{"compound": "PtCu2Al3", "space_group": "Cmmm", "method": "r²SCAN", "unit cell volume [Å³]": 161.6, "number of atoms in the cell": 12}
{"compound": "Cd₅STe₃Se", "space_group": "Pm, no. 6", "method": "PET-OMat-S (machine-learned potential)", "unit-cell volume [Å³]": 657.4, "number of formula units Z": 2}
{"compound": "Y2Ru2Ga3", "space_group": "C2/m", "method": "SevenNet-l3i5 (machine-learned potential)", "conventional cell volume (Z = 2) [Å³]": 266.4, "volume per atom [Å³]": 19.03}
{"compound": "zircon-type TmPO₄", "method": "r2SCAN+rVV10", "cell volume V (24 atoms) [Å³]": 272.6}